DFT results

K3HoSi2O7 [P63/mcm] was studied in r2SCAN, where its electron mass (in the ab plane) equals 0.61 m_e and its electron mass (along c) equals 0.51 m_e. C16H13NO5 [#2] was studied in r2SCAN+rVV10, where its electron mass (along [1−11]) equals 2.2 m_e, its electron mass (at 16° from [11−1]) equals 7.9 m_e and its electron mass (at 19° from [011]) equals 27 m_e. Within r2SCAN, FeCuKSe2 [#119] is found to have an electron mass (in the ab plane) of 1.2 m_e and an electron mass (along c) of 1.4 m_e. Within r2SCAN+rVV10, La3PSe6 [#36] is found to have an electron mass (along a) of 1.4 m_e, an electron mass (along c) of 2.3 m_e and an electron mass (along b) of 4.5 m_e. Within r2SCAN, Ag2SiF6 [C2/m] is found to have an electron mass (at 2° from c) of 0.51 m_e, an electron mass (along b) of 0.59 m_e and an electron mass (at 2° from the normal to the bc plane) of 0.61 m_e. Within r2SCAN+rVV10, C11H11N5O5 [#2] is found to have an electron mass (at 17° from c) of 2.1 m_e and an electron mass (at 31° from the normal to the bc plane) of 11 m_e. C14H19NO2 [#4] was studied in r2SCAN+rVV10, where its electron mass (at 7° from [10−1]) equals 2.2 m_e, its electron mass (at 11° from [101]) equals 5.3 m_e and its electron mass (along b) equals 20 m_e. Cu3KSe2 [#12] was studied in r2SCAN, where its electron mass (at 6° from the normal to the ab plane) equals 0.18 m_e, its electron mass (at 6° from a) equals 0.24 m_e and its electron mass (along b) equals 0.26 m_e.